DFT results

crystal & symmetry & system & functional & result \\
\hline
SrSnV2O8 & C2/c & Si on V's site & r²SCAN with HSE06 band edges & emission FWHM at 300 K for electron capture in charge state 0 0.72 eV \\
Ca5LaN4(010) & C2/m, monoclinic & 3.6-Å-thick slab & PBEsol & density of states N(E) averaged over approximately EF ± 0.2 eV 0.238 states/eV per atom \\
Sr2IrRuFe2Sn4 & C222 & - & PBEsol & formation energy from the elements -0.17 eV per atom \\
BiInPd4 & C2/m, monoclinic & - & HSE06 & calculated electronic band gap Eg with SOC included 0.00 eV \\